Simulation summary

Pt3PdSe8 in R-3m; r2SCAN+D3(BJ)-ATM; unit-cell volume (hexagonal axes, Z = 3) 817.2 Å³
Mg4Cr3O13 in P-43m; r2SCAN+U; unit-cell volume 537.2 Å³; number of atoms in the cell 20; volume per atom 26.86 Å³
Mg3Y2Lu2Co2 in P2/m; PET-OMat-S (machine-learned potential); unit-cell volume (9 atoms) 210.1 Å³
ZnO in P4/nmm; r2SCAN+rVV10; unit-cell volume (4 atoms) 52.23 Å³
K2CdSiTe4 in I-42m; PET-MAD-S 1.6 (machine-learned potential); unit-cell volume 532.2 Å³; number of atoms in the cell 16; volume per atom 33.26 Å³
Ra4Ba2Hf5TiO18 in P-3m1; r2SCAN meta-GGA; unit-cell volume 436.5 Å³; number of formula units Z 1
NaSrAs in P63/mmc; r2SCAN meta-GGA; unit-cell volume 160.9 Å³; number of formula units Z 2
ScFeAl in Amm2; r2SCAN meta-GGA; unit-cell volume (24 atoms) 389.0 Å³
ScBiAl2O6 in R3; DFT (PBE); unit-cell volume (hexagonal axes) 323.3 Å³; number of atoms in the cell 30
Ba2RhAg in Amm2; r2SCAN meta-GGA; unit-cell volume (8 atoms) 253.5 Å³
AgZnVSO3 in P1; DFT (PBEsol); unit-cell volume (Z = 1) 115.0 Å³; volume per atom 16.43 Å³
NiAsO3 in P1; r2SCAN+U; unit-cell volume (10 atoms) 120.2 Å³
ordered GaAs0.8Sb0.2 in Cm; GFN1-xTB (tight binding); unit-cell volume 499.9 Å³; number of atoms in the cell 20; volume per atom 25.00 Å³
ordered Ga0.5Al0.5P in Pmm2; DFT (PBEsol); unit-cell volume (12 atoms) 243.5 Å³
Ac3MoN5 in I4/mcm; r2SCAN meta-GGA; unit-cell volume (36 atoms) 619.6 Å³
Sc2Ge3Te6 in R3m; rev-vdW-DF2; unit-cell volume (hexagonal axes) 939.6 Å³; number of formula units Z 3
Lu2TaNbO8 in C2; DFT (PBE); unit-cell volume (24 atoms) 293.4 Å³
FeSi-type TcSi; r2SCAN meta-GGA; unit-cell volume 106.8 Å³; number of formula units Z 4
PbHgTe2 in R-3m; DFT (PBEsol); unit-cell volume (hexagonal axes) 359.6 Å³; number of formula units Z 3
Mg4TiIn in Amm2; SevenNet-l3i5 (machine-learned potential); unit-cell volume (Z = 2) 261.0 Å³
Cd4OTe3 in P3m1; TM; unit-cell volume 235.5 Å³; number of formula units Z 1
TiCo5 in F-43m; r2SCAN meta-GGA (remark: doubtful); unit-cell volume (Z = 4) 283.4 Å³
Mn4ZnGaC2 in P-6m2; PET-OMat-S (machine-learned potential); unit-cell volume 89.29 Å³; number of atoms in the cell 8
Li7N2F in Cm; HSE06 hybrid DFT; unit-cell volume (20 atoms) 177.2 Å³
2H-NbS2 in P63/mmc; PBE+D3(BJ); unit-cell volume 112.3 Å³; number of atoms in the cell 6; volume per atom 18.72 Å³
In2AlP3 in I-4m2; PET-MAD-S 1.6 (machine-learned potential); unit-cell volume 286.3 Å³; number of formula units Z 2
ZnAlGaSiAs4 in I-4; DFT-LDA; unit-cell volume 345.0 Å³; number of atoms in the cell 16
Ti2Ta3Ir3 in P63/mcm; r2SCAN meta-GGA; unit-cell volume 262.4 Å³; number of atoms in the cell 16
InGaTa2O8 in Cm; r2SCAN meta-GGA; unit-cell volume 322.4 Å³; number of formula units Z 2; volume per atom 13.43 Å³
Pt2P in P4/mmm; r2SCAN meta-GGA; unit-cell volume 47.64 Å³; number of formula units Z 1
K2CuClBr2 in P3m1; DFT (PBE); unit-cell volume (6 atoms) 173.6 Å³
Ge4SSe2Te in P4/mmm; revTPSS; unit-cell volume 180.6 Å³; number of formula units Z 1